{"compound": "As1 Ga1 Ge1 Se1", "space_group": "P3m1", "system": "positive charge carriers (holes)", "method": "r2SCAN + spin-orbit coupling", "remark": "The undoped crystal's own electrons and holes change the coefficient by 10 μV/K or more up to 10¹⁸ per cm³ at 900 K, and the second set's often at heavier doping and lower temperature too. Those values hang on the gap, and on giving electrons and holes the same relaxation time. r2SCAN usually makes a gap too narrow. HSE06 gives these bands a gap of 1.10 eV", "Seebeck coefficient at 300 K (doping 1e+18 per cm³) [μV/K]": 394, "Seebeck coefficient at 300 K (doping 1e+19 per cm³) [μV/K]": 206, "Seebeck coefficient at 300 K (doping 1e+20 per cm³) [μV/K]": 68}